compound & symmetry & functional & largest longitudinal e [C/m²] & largest longitudinal d [pC/N] & largest shear d [pC/N] & size of hydrostatic d [pC/N] & largest longitudinal g [mV m/N] & largest thickness coupling k2 [%] \\
\hline
CH$_3$LiO$_3$ & #33 & r2SCAN+rVV10 and r2SCAN & 0.22 & 8.7 & 15.2 & 0.4 & 219 & 2.4 \\
Hf3SnO8 & P2 & r²SCAN & 0.36 & 2.3 & 7.3 & 0.6 & 13.6 & 0.2 \\
Sn$_2$PdFeTa$_2$ & #122 & r²SCAN & 1.36 & 8.9 & 19.0 & 0.0 & 29.0 & 2.3 \\
SrTeSe$_2$ & #6 & r2SCAN+rVV10 and r2SCAN & 1.12 & 28.3 & 72.2 & 19.8 & 115 & 5.9 \\
ordered Ba$_{0.5}$Sr$_{0.5}$CuO$_2$ & #38 & r2SCAN and HSE06 & 0.38 & 11.4 & 31.0 & 0.1 & 91.3 & 1.2 \\
BiSbTeSe$_2$ & #160 & r2SCAN+rVV10 and r2SCAN & 0.66 & 20.4 & 35.3 & 16.0 & 112 & 6.3 \\
Gd3MgAlS7 & P63 & r2SCAN and HSE06 & 1.08 & 13.6 & 13.2 & 7.2 & 92.5 & 8.1 \\
TaInMg$_2$N$_4$ & #121 & r²SCAN & 0.43 & 2.4 & 4.8 & 0.0 & 27.2 & 0.8 \\